{"formula": "Ca7CuPt2O12", "sg": "C2, monoclinic", "xc": "r2SCAN", "copper site moment [μ_B]": 0.62}
{"formula": "Nb6Sn5", "sg": "Immm", "xc": "r2SCAN", "D(EF) with spin-orbit interaction [per eV per atom]": 0.50}
{"formula": "Ti2ZnGa3", "sg": "Cmmm, orthorhombic", "case": "-1% uniaxial strain parallel to [100]", "xc": "HSE06", "theoretical band gap Eg [eV]": 0.00}
{"formula": "ScBiSe3", "sg": "P2_1/m, monoclinic", "xc": "r2SCAN50", "theoretical band gap Eg [eV]": 3.58}
{"formula": "PtAsS4", "sg": "C2/m", "xc": "r2SCAN+rVV10", "√⟨u²⟩ per Cartesian component for Pt at 298 K [Å]": 0.076, "√⟨u²⟩ per Cartesian component for As at 298 K [Å]": 0.093, "√⟨u²⟩ per Cartesian component for S at 298 K [Å]": 0.096}
{"formula": "CsCd2Zn2As3", "sg": "P4mm, tetragonal", "xc": "r2SCAN+rVV10", "Vzz(Cs) [×10²¹ V/m²]": -1.81, "EFG asymmetry parameter η at the Cs site": 0.00, "Cs quadrupolar coupling magnitude [MHz]": 0.150, "highest ν_NQR(Cs) [MHz]": 0.032, "Vzz(Cd) [×10²¹ V/m²]": -9.44, "EFG asymmetry parameter η at the Cd site": 0.73}
{"formula": "Co3NiAlGe3", "sg": "R3", "xc": "r2SCAN", "bulk elastic modulus [GPa]": 184}
{"formula": "Sc2Ta2BC2", "sg": "P1", "xc": "PBEsol", "average volume per atom [Å³/atom]": 13.7}
{"formula": "D022 VAl3", "xc": "r2SCAN, from the Fermi surface", "average unscreened plasma frequency [eV]": 1.17}
{"formula": "Y2ZnTe", "sg": "Cmcm, orthorhombic", "xc": "r2SCAN+rVV10", "plasma frequency ωp [eV]": 2.82, "root-mean-square Fermi velocity [×10⁵ m/s]": 3.57, "ρ0 × λ [×10⁻¹⁶ Ω m²]": 23.3, "ħω_p,min [eV]": 1.79, "maximum plasma energy ħω_p [eV]": 3.32, "ρ × λ (best axis) [×10⁻¹⁶ Ω m²]": 17.0}
{"formula": "Na2Ta2Se3S", "sg": "P3m1", "xc": "B1WC", "theoretical band gap Eg [eV]": 1.12}
{"formula": "LiBaUSe3", "sg": "P2_1/m, monoclinic", "xc": "r2SCAN+rVV10", "magnetization M [Bohr magnetons per atom]": 0.00}
{"formula": "CaAuIn4", "sg": "Pmma, orthorhombic", "xc": "r2SCAN", "D(EF) with spin-orbit interaction [per eV per atom]": 0.39}
{"formula": "CaSn2F6", "sg": "P-1", "case": "Sn on Ca's site, in the growth that favours it most", "xc": "r2SCAN+rVV10 with HSE06 band edges", "remark": "further charges may be stable", "defect formation energy at the valence band maximum (q = 0) [eV]": 0.42}
{"formula": "CoInTaS3", "sg": "P2_1/m, monoclinic", "xc": "r2SCAN", "46 component of the elastic stiffness tensor in Voigt notation [GPa]": 8.3}
{"formula": "BaRu2Ge2", "sg": "I4/mmm, tetragonal", "xc": "r2SCAN", "absorption cross section per particle volume (C_abs/V) for a small sphere immersed in water, 400 to 700 nm [μm²/μm³]": 15, "absorption cross section per particle volume (C_abs/V) for a small sphere immersed in water, 700 to 1350 nm [μm²/μm³]": 8.3}
{"formula": "CsV3O8", "sg": "P21/m", "xc": "r2SCAN+U", "E_form [eV atom⁻¹]": -2.39}
{"formula": "Ba2VO3F", "sg": "Pmmn, orthorhombic", "xc": "r2SCAN+U", "magnetization M [Bohr magnetons per atom]": 0.00}
{"formula": "a-Al25Si12.5O62.5", "case": "N_O, average over sites, Fermi level at the valence band maximum, referenced to the N2 and O2 molecules", "xc": "HSE06", "remark": "this method failed its lab check; a learned potential made the glass; HSE06 spreads holes too much in silica", "formation energy of the defect with charge +1 [eV]": 3.85, "formation energy of the defect with charge 0 [eV]": 5.14, "formation energy of the defect with charge -1 [eV]": 7.56}
{"formula": "BaPdPO6", "sg": "P312", "xc": "HSE06", "lowest optical-branch frequency at the BZ center (negative for an imaginary mode) [cm-1]": 91.05}
{"formula": "SrPt2SnSb", "sg": "P4/nmm, tetragonal", "xc": "r2SCAN", "per-atom electron population of the occupied Pt(5d) states": 9.2, "occupied Pt 5d band center relative to the Fermi level [eV]": -3.52, "per-atom electron population of the occupied Sn(5s) states": 1.5, "occupied Sn 5s band center relative to the Fermi level [eV]": -7.82, "per-atom electron population of the occupied Sn(5p) states": 2.9, "occupied Sn 5p band center relative to the Fermi level [eV]": -3.36}
{"formula": "SrPtSb(11-20) slab", "sg": "P-6m2, hexagonal", "case": "slab thickness = 4.5 Å", "xc": "r2SCAN", "surface energy σ [J/m^2]": 0.75}
{"formula": "CsCl-type TiCo", "xc": "r2SCAN", "average volume per atom [Å³/atom]": 13.3}
{"formula": "Rb2PbBr3Cl", "sg": "Immm", "xc": "r2SCAN+rVV10 shifted to the HSE06 gap", "long-wavelength refractive index": 1.85, "clamped-ion dielectric permittivity ε(∞)": 3.41, "refractive index at a wavelength of 589 nm": 1.94, "long-wavelength birefringence": 0.094, "birefringence at a wavelength of 589 nm": 0.155, "Abbe number (νd)": 9.2}